{"compound": "In₄P₂AsSb", "space_group": "Pmm2, orthorhombic", "method": "r2SCAN+rVV10", "conventional cell volume (8 atoms) [Å³]": 226.3, "volume per atom [Å³]": 28.29}
{"compound": "LaTe", "space_group": "Pm-3m, cubic", "method": "PBEsol", "conventional cell volume (2 atoms) [Å³]": 58.06, "volume per atom [Å³]": 29.03}
{"compound": "CaMgPd₂Si₂", "space_group": "P-3m1, trigonal", "method": "r2SCAN", "conventional cell volume (6 atoms) [Å³]": 109.0, "volume per atom [Å³]": 18.17}
{"compound": "RuFe₂Ni", "space_group": "P4/mmm, tetragonal", "method": "SevenNet-0 (machine-learned potential)", "conventional cell volume (Z = 1) [Å³]": 49.98}
{"compound": "V₅RuGe₂", "space_group": "P-4m2, tetragonal", "method": "HSE03", "conventional cell volume (8 atoms) [Å³]": 104.1, "volume per atom [Å³]": 13.01}
{"compound": "NaBeBN2", "space_group": "Pbcm", "method": "r2SCAN", "conventional cell volume (Z = 4) [Å³]": 216.2}
{"compound": "Sr4SSe3", "space_group": "P2/c", "method": "HSE06", "conventional cell volume [Å³]": 479.6, "number of formula units Z": 2, "volume per atom [Å³]": 29.98}
{"compound": "Hf₃CN₂", "space_group": "P-3m1, trigonal", "method": "MS2", "conventional cell volume (Z = 2) [Å³]": 141.3}
{"compound": "LuTi2AlGa3", "space_group": "Fmm2", "method": "HSE06", "conventional cell volume [Å³]": 487.9, "number of formula units Z": 4}
{"compound": "Cu₃VSe₃S", "space_group": "R3m, rhombohedral", "method": "PBE", "conventional cell volume (hexagonal axes, Z = 3) [Å³]": 524.9}
{"compound": "sillenite Bi₁₂SiO₂₀", "method": "r2SCAN", "conventional cell volume [Å³]": 1045, "number of atoms in the cell": 66}
{"compound": "Cs6OCl4", "space_group": "R-3c", "method": "PBEsol", "conventional cell volume (hexagonal axes) [Å³]": 2465, "number of formula units Z": 6}